Calculated properties

Formula; Symmetry; Theory; Calculated energy band gap [eV]; lab value
CuMgInTe3; I-42d; HSE; 1.5; -
K8Mg7RuF24; Pm-3m; HSE; 4.6; -
D019 WCo₃; P6₃/mmc, no. 194; r²SCAN; 0.0; -
AgCd₂InSe₄; I4̄2m, no. 121; AM05; 0.3; -
Fr₂LuInI₆; Fm3̄m, no. 225; HSE; 3.0; -
VWMo₂Si₈; P4/mmm, no. 123; HISS; 0.0; -
NiAu2CuSn2; Immm; r²SCAN+SOC; 0.0; -
Na₂Pd(SeO₃)₂; C2/m, no. 12; HSE; 3.5; -
KGeAsSe₃; P2₁/m, no. 11; r²SCAN+rVV10; 0.9; -
Pt₂NiGe; Fmmm, no. 69; MS1; 0.0; -
Sr₈Be₂GeSi₅O₁₆(BO₃)₄; P2, no. 3; G0W0 with spin-orbit coupling; 7.6; -
Li2GeSe3; Cc; HSE; 2.7; -
MnRh₃Pt; P2₁/m, no. 11; r²SCAN; 0.0; -
CaPdAu; Imma; HISS; 0.0; -
Ba₃Ti₃O₆(BO₃)₂; P6̄2m, no. 189; HSE; 3.7; -
cadmium telluride; -; TASK; 1.9; band gap = 1.56 eV (zincblende, 300 K)